DFT results

MoLaRa2O6 in Fm-3m, -1% equibiaxial strain in (001) | PET-MAD-S 1.6 (machine-learned potential) | E_strained − E_unstrained: 6.691 meV per atom | average in-plane stress (tensile positive): -2.970 GPa
ZrCdN2 in I4_1/amd, +1.5% [001] uniaxial strain | DFT (r2SCAN) | E_strained − E_unstrained: 0.952 meV per atom | tension-positive uniaxial stress: 1.694 GPa
LuTaS4 in C2/c, +0.5% uniaxial strain along [001] | optB88-vdW | E_strained − E_unstrained: 0.161 meV per atom | tension-positive uniaxial stress: 0.640 GPa
L21 GaCo2Ta, (001) in-plane biaxial strain of -3.6%, no out-of-plane cell relaxation | PET-OMat-S (machine-learned potential) | E_strained − E_unstrained: 47.55 meV per atom | average in-plane stress (tensile positive): -16.88 GPa